Simulation summary

Q: What does PBEsol + spin-orbit coupling give for Sc4Bi3Te (space group Cmmm, No. 65)?
A: The critical temperature for superconductivity with Coulomb parameter μ* = 0.10 is 0.00 K and the critical temperature for superconductivity with Coulomb parameter μ* = 0.16 is 0.00 K.

Task: estimate the r²SCAN result for W2CoB2 (space group Immm, No. 71).
Answer: critical temperature for superconductivity with Coulomb parameter μ* = 0.10 0.40 K and critical temperature for superconductivity with Coulomb parameter μ* = 0.16 0.00 K